Simulation summary

compound; space group; theory; result
HfTiGe2; P4/mmm; r2SCAN; "unit cell volume 74.93 Å³; number of atoms in the cell 4; volume per atom 18.73 Å³"
Sc2NbVSi2; #115; PBEsol; "unit cell volume 102.5 Å³; number of formula units Z 1"
Pd2GaSb; #31; r2SCAN; "unit cell volume 149.8 Å³; number of formula units Z 2"
RbErZnTe3; #63; r2SCAN; "unit cell volume 829.9 Å³; number of formula units Z 4"
Heusler Co2MnSb; Fm-3m; r2SCAN; "unit cell volume 213.1 Å³; number of atoms in the cell 16"
AgNa4Cl5; Immm; PBEsol; "unit cell volume 431.0 Å³; number of atoms in the cell 20; volume per atom 21.55 Å³"
Nb5CuB3; Pmc21; r2SCAN; unit cell volume (72 atoms) 932.4 Å³
Ba2WReO6; Fm-3m; PBEsol; "unit cell volume (40 atoms) 518.0 Å³; volume per atom 12.95 Å³"
Sc2Ni3Al4Si6; #139; r2SCAN; "unit cell volume 447.6 Å³; number of formula units Z 2; volume per atom 14.92 Å³"
PbSiTe3; P-31m; rVV10; "unit cell volume 335.1 Å³; number of formula units Z 2"
double perovskite Cs2CuBiCl6; -; r2SCAN; unit cell volume (40 atoms) 1154 Å³
VWAl; P3m1; PBEsol; "unit cell volume 43.55 Å³; number of atoms in the cell 3"